Computed values

When KLiHg2F8 (space group P-1) is calculated with r²SCAN, the sizes of spin moments (with spin-orbit coupling, Hg) is 0.32 μB and the sizes of spin moments (with spin-orbit coupling, F) is 0.16 μB.
We ran r²SCAN+U+rVV10 on SrPbMnBr6 (space group P-31c) and found that its sizes of spin moments (with spin-orbit coupling, Mn) is 4.56 μB.
We ran r²SCAN on Ca3Pu2ZrN6 (space group C2/m) and found that its sizes of spin moments (with spin-orbit coupling, Pu) is 3.49 μB and its net spin moment (with spin-orbit coupling) is 7.70 μB per formula unit.
We ran r²SCAN+U on Li4FeIrO6 (space group C2) and found that its sizes of spin moments (with spin-orbit coupling, Fe) is 3.93 μB and its sizes of spin moments (with spin-orbit coupling, Ir) is 0.70 μB.